## cubic YZn (100) on a rhombohedral InSe (0001) substrate, fit 2
r2SCAN+rVV10 with HSE06 band edges results
remark: this method failed a lab check: a barrier's change between two metals on one substrate
electron barrier: 0.534 eV
hole barrier: 0.590 eV

## GaP (100)/Bi interface
r2SCAN with HSE06 band edges results
remark: this method failed a lab check: a barrier's change between two contacts on one III–V crystal; this method failed a lab check: a barrier's change between two nitrides or other such compounds on Si or Ge
electron barrier: 1.15 eV
hole barrier: 1.08 eV

## hexagonal NbB2 (0001) on an orthorhombic Sr3P4 (100) substrate
r2SCAN+rVV10 with HSE06 band edges results
remark: this method failed a lab check: a barrier's change between two metals on one substrate
electron barrier: 0.59 eV
hole barrier: 0.91 eV

## delafossite PtCoO2 (0001) on a rhombohedral InGaZnO4 (11-20) substrate
r2SCAN+rVV10 with HSE06 band edges results
remark: this method failed a lab check: a barrier's change between two metals on one substrate
electron barrier: 0.42 eV
hole barrier: 2.56 eV

## CdS (10-10)/NbPt2 interface
r2SCAN with HSE06 band edges results
remark: this method failed its lab check
electron barrier: 0.35 eV
hole barrier: 1.81 eV

## InP (100)/ScPd2Ga interface
r2SCAN with HSE06 band edges results
remark: this method failed its lab check
electron barrier: 0.27 eV
hole barrier: 1.07 eV

## AlN (10-10)/MoSi2 interface
r2SCAN with HSE06 band edges results
remark: this method failed its lab check
electron barrier: 2.19 eV
hole barrier: 3.42 eV

## P42/mnm MoO2(100) on Pnnm RuAs2(010)
r2SCAN+rVV10 with HSE06 band edges results
remark: this method failed a lab check: a barrier's change between two metals on one substrate
electron barrier: -0.03 eV
hole barrier: 1.03 eV

## P4/mmm SrNb4O6(001) on Fm-3m BaO(100)
r2SCAN+rVV10 with HSE06 band edges results
remark: this method failed a lab check: a barrier's change between two metals on one substrate
electron barrier: 0.15 eV
hole barrier: 3.07 eV

## diamond (111)/Hf3Rh5 interface
r2SCAN with HSE06 band edges results
remark: this method failed its lab check
electron barrier: 4.09 eV
hole barrier: 1.21 eV

## monolayer MoTe2 on a TiC (100) electrode
r2SCAN+rVV10 with HSE06 band edges results
remark: this method failed a lab check: a barrier's change between two contacts, against spectra
electron barrier: 0.578 eV
hole barrier: 0.798 eV

## La-terminated La2SiO5 (010) covered by Au (111)
r2SCAN+rVV10 with HSE06 band edges results
electron barrier: 3.44 eV